* Zr5Ti7O24 (Pc): DFT-r2SCAN energy above hull 13 meV/atom, cohesive energy 7.08 eV/atom, density 5.05 g/cm³
* BaO7P2Pb (Pnma, No. 62): DFT-r2SCAN energy above hull 0.0 meV/atom, cohesive energy 5.45 eV/atom, density 4.98 g/cm³, formation energy with spin-orbit coupling -2.549 eV/atom
* C17H18N2O3 (P-1, No. 2): r²SCAN+rVV10 energy above hull 229 meV/atom, cohesive energy 4.92 eV/atom, density 1.42 g/cm³
* B6Ba7O18Ti (R-3, No. 148): DFT-r2SCAN energy above hull 0.0 meV/atom, cohesive energy 6.40 eV/atom, density 4.80 g/cm³
* Li2NbO4Ta (P-6m2, No. 187): DFT-r2SCAN energy above hull 0.0 meV/atom, cohesive energy 6.21 eV/atom, density 7.68 g/cm³, formation energy with spin-orbit coupling -2.594 eV/atom
* C9H11N3O2 (Cc, No. 9): r²SCAN+rVV10 energy above hull 320 meV/atom, cohesive energy 4.69 eV/atom, density 1.43 g/cm³
* USnF6 (P2/c): r²SCAN+rVV10 energy above hull 0.0 meV/atom, cohesive energy 5.28 eV/atom, density 6.45 g/cm³, formation energy with spin-orbit coupling -3.428 eV/atom
* AcBa2NaTe4 (P2/m, No. 10): r²SCAN+rVV10 energy above hull 29 meV/atom, cohesive energy 4.28 eV/atom, density 5.40 g/cm³, formation energy with spin-orbit coupling -1.847 eV/atom
* P4O6Se (P21/c): r²SCAN+rVV10 energy above hull 149 meV/atom, cohesive energy 4.61 eV/atom, density 2.82 g/cm³
* Tutton salt Rb2Mn(SeO4)2·6H2O: r²SCAN+U energy above hull 0.0 meV/atom, density 2.79 g/cm³; vs measured: density 2.763 g/cm³
* CsF8H2Pa (P-3, No. 147): DFT-r2SCAN energy above hull 49 meV/atom, cohesive energy 4.66 eV/atom, density 4.34 g/cm³, formation energy with spin-orbit coupling -3.112 eV/atom
* Ra5Se6Sr (C2/m, No. 12): r²SCAN+rVV10 energy above hull 18 meV/atom, cohesive energy 4.47 eV/atom, density 6.18 g/cm³, formation energy with spin-orbit coupling -2.256 eV/atom
* GaPoBr (P21/c): r²SCAN+rVV10 energy above hull 20 meV/atom, cohesive energy 2.88 eV/atom, density 6.07 g/cm³, formation energy with spin-orbit coupling -0.514 eV/atom
* NaNb3O8 (Ibam, No. 72): DFT-r2SCAN energy above hull 13 meV/atom, cohesive energy 6.43 eV/atom, density 5.33 g/cm³
* C12H13NO6 (P-1, No. 2): r²SCAN+rVV10 energy above hull 159 meV/atom, cohesive energy 4.99 eV/atom, density 1.57 g/cm³
* O6PuTe2 (P2_1/c, No. 14): r²SCAN+U energy above hull 2 meV/atom, density 7.17 g/cm³
* Cl2PuS2 (C2/m, No. 12): r²SCAN+rVV10 energy above hull 51 meV/atom, cohesive energy 4.16 eV/atom, density 4.77 g/cm³, formation energy with spin-orbit coupling -1.670 eV/atom
* C12H30IKN6O6 (R-3, No. 148): r²SCAN+rVV10 energy above hull 141 meV/atom, cohesive energy 4.19 eV/atom, density 1.68 g/cm³, formation energy with spin-orbit coupling -0.425 eV/atom
* CrMn3Ni2O24P6 (P1, No. 1): r²SCAN+U energy above hull 30 meV/atom, density 3.62 g/cm³
* Cs4NpSc3Se8 (R-3m, No. 166): r²SCAN+rVV10 energy above hull 18 meV/atom, cohesive energy 4.48 eV/atom, density 5.30 g/cm³, formation energy with spin-orbit coupling -1.819 eV/atom
* CrO3 (Ama2, No. 40): r²SCAN+rVV10 energy above hull 43 meV/atom, cohesive energy 4.73 eV/atom, density 3.02 g/cm³; vs measured: cohesive energy 4.4911 eV per atom (rhombic, 0 K), density 2.81 g/cm³ (orthorhombic)
* C12H24Ca2N6NiO24 (P-1, No. 2): r²SCAN+U+rVV10 energy above hull 239 meV/atom, density 1.99 g/cm³
* Cs5Br2Cl3 (C2/m): r²SCAN+rVV10 energy above hull 74 meV/atom, cohesive energy 3.23 eV/atom, density 3.53 g/cm³
* HoY2N3 (P-3m1): DFT-r2SCAN (remark: 4f levels left out) energy above hull 1 meV/atom, density 7.33 g/cm³